First-principles data

crystal & space group & system & theory & lattice thermal conductivity along c at 300 K by the Boltzmann equation in r2SCAN [W/(m K)] \\
\hline
tetragonal Cd1 Rb2 Sb6 Sn2 Zn2 & I-42m, #121 & temperature: 300 & DFT (r2SCAN) & 0.96 \\
tetragonal P2 Si7 Zn1 & I-4m2, #119 & temperature: 300, grain: 20 & DFT (r2SCAN) & 21.61 \\